According to rMS-RPBEl, trigonal Al6As5N (P31m) (remark: doubtful: it includes the strain energy of another functional's geometry) has an energy relative to the composition-weighted average of AlN and AlAs in their P63mc forms of 101.7 meV per atom.